Computed values

r²SCAN gives GaHf₂Sb₃ (space group P4̄m2) a calculated band gap of 0.00 eV. HSE predicts that the S 2p3/2 core level of ZnAlAsS (space group R3m) has a binding energy from the valence band top of 161.27 eV. r2SCAN, against HSE06's band edges gives Rh(Ge) in BeGeAsP (space group Cc) a defect's donor level, below the conduction-band bottom of 0.87 eV, a defect's acceptor level, above the valence-band top of 0.98 eV and a defect's deepest level, from the nearer band edge of 0.51 eV. r²SCAN predicts that In₄AuPdNa₂ (space group Amm2) has a mean Bader charge (Na) of 0.81 e, a mean Bader charge (Pd) of -0.98 e, a mean Bader charge (Au) of -1.17 e and a mean Bader charge (In) of 0.13 e. r2SCAN+rVV10 predicts that GaZnAsS (space group R3m) has a mean linear thermal expansion at 300 K in the full quasi-harmonic approximation by r2SCAN of 7.2 10⁻⁶/K, a share of the positive part of the expansion at 300 K that modes with a negative Grüneisen parameter cancel, by r2SCAN of 9 % and an adiabatic warming under pressure at 300 K by r2SCAN with dispersion forces of 3.49 K/GPa. r²SCAN predicts that CuCo₂Y₂ (space group Immm) has an electrons per atom (filled shells, Y 4d) of 2.2, a band centre from the Fermi level (filled shells, Y 4d) of -2.13 eV, an electrons per atom (filled shells, Co 3d) of 7.8, a band centre from the Fermi level (filled shells, Co 3d) of -2.05 eV, an electrons per atom (filled shells, Cu 3d) of 9.7 and a band centre from the Fermi level (filled shells, Cu 3d) of -3.32 eV. r²SCAN predicts that Ca4ScGa5 (space group P4/mmm) has a permittivity at 633 nm (ε1) of -6.1 and a permittivity at 633 nm (ε2) of 17. GGA-PBEsol gives Al₇AuCa₂ (space group P4mm) a density of states within about 0.2 eV of the Fermi level of 0.234 states/eV per atom, a shear modulus (Hill average) of 42.24 GPa, a Young's modulus (Hill average) of 105.5 GPa, an elastic constant C11 of 106.3 GPa, an elastic constant C12 of 51.28 GPa and an elastic constant C13 of 41.54 GPa. r²SCAN gives ZnReTi₂ (space group P4/mmm) a quadrupole coupling size (Re) of 690 MHz, a highest NQR line (Re) of 207 MHz, a field gradient Vzz (Zn) of -1.46 ×10²¹ V/m², a field gradient's asymmetry (Zn) of 0.00, a quadrupole coupling size (Zn) of 4.30 MHz and a highest NQR line (Zn) of 1.29 MHz. r2SCAN+D4 predicts that Ru₃Ba₄O₁₀ (space group Cmce) (remark: in its own antiferromagnetic order) has a net moment of 0.00 μB/atom. HSE gives a chalcopyrite zinc tin nitride(101) slab (terminated by a half-occupied layer of N, with Zn, N and Sn beneath, from the bulk band edges) a surface electron affinity of 5.17 eV. r2SCAN+rVV10 gives C₈H₁₂BClN₄Se₂Zn (space group P1̄) a mean electron mass of 2.10 m_e.